DFT results

crystal  symmetry  case  method  result
CrPd6Sb  #123  -  r2SCAN + spin-orbit coupling  magnetocrystalline anisotropy K 0.13 MJ/m³
SrLa3Mn3CrO12  #146  -  r2SCAN+U  root mean square atomic displacement (Sr, ∥ c, 298 K) 0.084 Å; 298 K rms displacement ⟨u_⊥c²⟩^(1/2) of strontium atoms 0.077 Å; root mean square atomic displacement (La, ∥ c, 298 K) 0.073 Å; 298 K rms displacement ⟨u_⊥c²⟩^(1/2) of lanthanum atoms 0.071 Å; root mean square atomic displacement (Mn, ∥ c, 298 K) 0.055 Å; 298 K rms displacement ⟨u_⊥c²⟩^(1/2) of manganese atoms 0.055 Å
Pd5Zn4Al  #123  -  PET-OMAD-S (machine-learned potential)  elastic stiffness c11 144.3 GPa; elastic stiffness c12 165.4 GPa; elastic stiffness c13 141.3 GPa; elastic stiffness c33 188.7 GPa; elastic stiffness c44 79.64 GPa
GdCCl  #12  Gd-155 Mossbauer data  r2SCAN+rVV10  Gd Mössbauer isomer shift with respect to a source in SmPd3 0.59 mm/s; nuclear quadrupole coupling constant of gadolinium -5.37 mm/s; gadolinium electric field gradient (Vzz) -12.2 ×10²¹ V/m²; η of the EFG at Gd 0.27
Ti3WN2  #74  -  optB88-vdW  near-Fermi-level density of states (DOS, window half-width ≈ 0.4 eV) 0.659 states/eV per atom
PbBi2SnO6  R3  -  PET-OMat-S (machine-learned potential)  volume per atom 16.3 Å³ per atom
γ-InSe  R3m  -  HSE06 + spin-orbit coupling  Seebeck coefficient at zero doping and 600 K with 1/τ(E) ∝ DOS(E) -916 uV/K; Seebeck coefficient at zero doping and 900 K with 1/τ(E) ∝ DOS(E) -623 uV/K
Ge5Si10C  #156  +2% biaxial strain in the (0001) plane, other dimensions held  r2SCAN  calculated band gap Eg 0.00 eV